Calculated properties

We ran DFT-r2SCAN on ordered Hf0.5Zr2.5Zn2 (#99) and found that its logarithmically averaged phonon energy ħω_log is 12.7 meV, its London magnetic penetration depth of the defect-free crystal from r2SCAN is 73 nm, its intrinsic coherence length ξ_0 from r²SCAN is 2981 nm and its λ⟨ω²⟩ (r2SCAN) is 93 meV².
When pyrite-type PdSb2 is calculated with DFT-PBEsol, the logarithmically averaged phonon energy ħω_log is 11.0 meV and the λ × mean-squared phonon energy is 60 meV².